First-principles data

BaZrN2 (#129) by PBEsol => unit cell volume 142.4 Å³, number of formula units Z 2
RbAu3Ga4S8 (Pbam) by r2SCANh => unit cell volume 796.5 Å³, number of formula units Z 2
Pb2Sb2O4ICl (#38) by r2SCAN => unit cell volume 418.9 Å³, number of formula units Z 2, volume per atom 20.94 Å³
Lu3AsTe2Cl2 (#65) by r2SCAN => unit cell volume (Z = 2) 468.0 Å³
MgCdTeS (#8) by HSE06 => unit cell volume (16 atoms) 458.6 Å³
FeGaTeO6 (#65) by r2SCAN+U => unit cell volume (36 atoms) 381.6 Å³
CoSb6S2 (P-62m) by r2SCAN => unit cell volume 215.6 Å³, number of atoms in the cell 9
rock-salt BaTe by LDA => unit cell volume (Z = 4) 328.6 Å³, volume per atom 41.07 Å³
KLiTl2O2 (#8) by MACE-MPA-0 (machine-learned potential) => unit cell volume (12 atoms) 264.5 Å³
ScTiW4 (#216) by PET-OMAD-S (machine-learned potential) => unit cell volume (24 atoms) 418.4 Å³
RuAg6Pd2 (Immm) by SevenNet-l3i5 (machine-learned potential) => unit cell volume (Z = 2) 308.4 Å³
BeIF (#20) by HSE06+D3 => unit cell volume (Z = 4) 243.7 Å³
Be2Mg3O5 (#44) by PBEsol => unit cell volume (Z = 2) 190.6 Å³, volume per atom 9.532 Å³
BAl2InSb2As2 (Amm2) by r2SCAN => unit cell volume 394.9 Å³, number of formula units Z 2
BaSrZr2O6 (Fm-3m) by rigid-ion Morse (force field) => unit cell volume 583.4 Å³, number of formula units Z 4
Ru3Ag2Co2 (#12) by PBEsol => unit cell volume (14 atoms) 189.3 Å³